Calculated properties

TaKRb2Se4 (space group #36) / DFT (r2SCAN) / density ρ 4.15 g/cm3 / cohesive energy per atom 3.89 eV atom⁻¹
WHf2O7 (space group #2) / DFT-PBE / density ρ 8.53 g/cm3 / decomposition energy (negative if stable) 41 meV/atom / cohesive energy per atom 7.21 eV atom⁻¹
Au3Sr4Ba8 (space group #164) / DFT (r2SCAN) / density ρ 4.14 g/cm3 / cohesive energy per atom 2.57 eV atom⁻¹ / total density of states (TDOS) at EF 0.72 per eV per atom
aluminium arsenate (space group #109) / r²SCAN+rVV10 / density ρ 5.15 g/cm3 / decomposition energy (negative if stable) 12 meV/atom / cohesive energy per atom 5.26 eV atom⁻¹ [observed: AlAsO4 (trigonal, P3121): density 3.36 g/cm³ (293 K, X-ray density)]